First-principles data

NbMo3 [P4/mmm]; DFT (r2SCAN); 298.15 K entropy: 112.60 J/(mol K)